Computed values

DFT-PBEsol predicts that SrPdAuAg (space group I-4m2) has a unit cell volume (Z = 2) of 157.9 Å³. DFT-r2SCAN gives CdTe (space group Pbca) a unit cell volume of 592.1 Å³ and a number of atoms in the cell of 16. DFT-HSE06 predicts that TiSiO4 (space group I-4m2) has a unit cell volume (12 atoms) of 119.4 Å³. DFT-HSE06 gives Ba3Nb2O8 (space group C2/c) a unit cell volume of 909.5 Å³ and a number of atoms in the cell of 52. DFT-r2SCAN predicts that L12 TiRh3 has a unit cell volume of 55.76 Å³ and a number of atoms in the cell of 4. HSE03 predicts that ScTi2Nb3Mo3Ga3 (space group Cmm2) has a unit cell volume of 395.9 Å³ and a number of atoms in the cell of 24. r2SCAN+SOC gives CuAgZnSnS4 (space group P2_1) a unit cell volume of 343.0 Å³ and a number of formula units Z of 2. DFT-PBEsol gives MgAl3B8 (space group Pmmm) a unit cell volume of 103.2 Å³ and a number of atoms in the cell of 12. DFT-r2SCAN predicts that TaNbN (space group P21/m) has a unit cell volume (Z = 2) of 81.31 Å³. r2SCAN+rVV10 gives RbDyMgSe3 (space group Cmcm) a unit cell volume of 700.6 Å³ and a number of atoms in the cell of 24. AM05 gives cubic SrSnO3 (space group Pm-3m) a unit cell volume of 68.58 Å³ and a number of atoms in the cell of 5. r2SCAN+rVV10 gives Cs3Ce2PuTe6 (space group C2/m) a unit cell volume of 1000 Å³ and a number of formula units Z of 2.